First-principles data

r2SCAN+rVV10 predicts that SnO (Pca21) (+3% uniaxial strain along [100], other dimensions held) has a mean distance to the nearest neighbour of 2.107 Å, a shortest distance from O to its first shell of neighbours of 2.107 Å and a longest distance from O to its first shell of neighbours of 2.130 Å. r2SCAN+rVV10 predicts that orthorhombic CsK2I3 (Immm) has an electron density of states mass of 0.35 m_e, an effective density of conduction states at 300 K of 5.2e+18 per cm³, a distance to the next conduction band of 1.08 eV, a hole mass of 2.6 m_e, a hole density of states mass of 3.2 m_e and an effective density of valence states at 300 K of 1.4e+20 per cm³. r2SCAN+rVV10 shifted to the HSE06 gap predicts that C4H8N10O4 (P21/c) has a refractive index at long wavelengths of 1.66, an electronic permittivity of 2.74, a refractive index at 589 nm of 1.68, a birefringence at long wavelengths of 0.338, a birefringence at 589 nm of 0.357 and a Abbe number of 45. DFT-PBEsol gives orthorhombic NbIrCo2 (Amm2) (+1% uniaxial strain parallel to [010]) a density of states within about 0.2 eV of the Fermi level of 0.822 states/eV per atom, an energy relative to the unstrained cell of 1.424 meV/atom and a uniaxial stress, positive in tension of 3.773 GPa. DFT (r2SCAN) gives non-crystalline Co0.56Al0.19Ga0.14Zr0.11 (remark: a learned potential made the glass) a harmonic heat capacity (500 K) of 0.417 J/(g K) and a harmonic heat capacity (600 K) of 0.421 J/(g K). r2SCAN+SOC predicts that holes in tetragonal InPS4 (I-4) has a highest power factor over relaxation time (with a coefficient of at least 100 microvolt per K, 300 K) of 8.2 ×10¹⁰ W/(m K² s). DFT (r2SCAN) gives the (0 0 1) tetragonal SrPtIn6 surface (P4/mmm) (half a layer of Sr termination above In) an outer atoms move out from slab middle (Sr) of -0.59 Å. DFT-PBEsol gives the (10-10) hexagonal AgCd7 surface (P-6m2) a surface energy of 0.61 J/m². r2SCAN+U gives CaCu3Ge4O12 (Im-3) a net magnetic moment of 0.15 μB per atom. DFT (r2SCAN) gives Hf6In5Sb (Cmmm) a mean interband ε2 from 800 to 2500 nm of 27. r2SCAN+rVV10 gives Sc(NH3)2Br3 (P-1) a mean electron effective mass of 4.50 electron masses. DFT (r2SCAN) gives orthorhombic Sr4CaMg3 (Pmmm) a mean Bader charge (Sr) of 1.08 e, a mean Bader charge (Ca) of 0.06 e and a mean Bader charge (Mg) of -1.46 e. r2SCAN with HSE06 band edges gives Zn on Cu's site in stannite CuZn2InS4 (I-42m) (in the growth that favours it most) a formation energy with Fermi level in mid gap of 0.11 eV. DFT (r2SCAN) predicts that the (010) surface of Zr3NiPt2ZnAl2 (Amm2) (ending in half a plane of Al over Pt and, on the other side, ending in half a plane of Al over ZrNiZn) has a mean surface energy of 2.10 J/m² and a mean tensile surface stress averaged over directions of 1.1 N/m. AM05 predicts that K3YNb2O8 (P-3m1) has a mean electron effective mass of 0.99 electron masses. DFT (r2SCAN) gives tetragonal Pd4Bi3 (I4/mmm) a plasma frequency of 5.31 eV, a rms Fermi velocity of 8.87 ×10⁵ m/s, a resistivity times mean free path of 16.1 ×10⁻¹⁶ Ω m², a lowest plasma frequency of 4.66 eV, a highest plasma frequency of 5.61 eV and a resistivity times mean free path along best axis of 14.7 ×10⁻¹⁶ Ω m². DFT (r2SCAN) gives Ni2CrTaO6 (R3) a formation energy of -2.15 eV per atom. r2SCAN+rVV10 with HSE06 band edges gives BeO(11-20) on top of Ga3PO7(11-20) a valence offset (film less substrate) of 0.13 eV and a conduction offset (film less substrate) of 4.26 eV. r2SCAN+rVV10 gives tetragonal BaSiP2 (I-42d) a mean electron effective mass of 0.47 electron masses. r2SCAN+rVV10 predicts that orthorhombic ordered Ge0.75Si0.25Te (Pmn21) has a distance to the next valence band of 0.00 eV. hybrid DFT (HSE06) gives oxygen incorporated on the nitrogen sublattice in beta-silicon nitride (remark: the host may rearrange around O_N(-1)) a net spin moment (charge -1) of 0 μB. hybrid DFT (HSE06) predicts that the (0 0 1) tetragonal AgCuAl2S4 surface (I-42m) (Cu (out of AgCu) termination above 2 S, from the bulk band edges) has a surface electron affinity of 3.07 eV. r2SCAN+rVV10 gives orthorhombic Rb2PbBr3Cl (Immm) an energy above hull of 68 meV/atom, a cohesive energy of 3.13 eV/atom, a density of 3.87 g/cm³ and a formation energy with spin-orbit coupling of -1.588 eV/atom. r2SCAN+rVV10 predicts that Cs2NiVS4 (C2/c) has a net magnetic moment of 0.00 μB per atom. DFT (r2SCAN) predicts that tetragonal Hf2AuSb3 (P-4m2) has a plasma frequency of 4.41 eV, a rms Fermi velocity of 6.08 ×10⁵ m/s, a resistivity times mean free path of 17.7 ×10⁻¹⁶ Ω m², a lowest plasma frequency of 2.41 eV, a highest plasma frequency of 5.12 eV and a resistivity times mean free path along best axis of 14.3 ×10⁻¹⁶ Ω m². r2SCAN+SOC gives holes in 2H-YCuO2 a highest power factor over relaxation time (300 K) of 40 ×10¹⁰ W/(m K² s), a highest power factor over relaxation time (600 K) of 56 ×10¹⁰ W/(m K² s) and a highest power factor over relaxation time (900 K) of 59 ×10¹⁰ W/(m K² s). hybrid DFT (HSE06) predicts that rhombohedral Ni2HfSnO6 (R3) has a calculated band gap of 4.54 eV. DFT-PBEsol gives a neutral iridium vacancy in triclinic IrBiO4 (P-1) (supercell of 36 atoms) a density of states within about 0.4 eV of the Fermi level of 0.518 states/eV per atom. DFT (r2SCAN) predicts that hexagonal ZrBe2 (P6/mmm) has a mean Bader charge (Zr) of 1.34 e. r2SCAN+rVV10 gives hexagonal ordered Ba0.25Ca0.75Se (P63/mmc) (absolute temperature 300 K) a median free path (heat carriers) of 19 nm, a median speed (heat carriers) of 1.9 km/s and a median lifetime (heat carriers) of 12 ps. hybrid DFT (HSE06) gives rhombohedral K2Cu3ZnF12 (R-3m) a calculated band gap of 0.00 eV. DFT (r2SCAN) gives cubic K2LiGaF6 (Fm-3m) (P = 10 GPa) a volume of 11.0 Å³ per atom.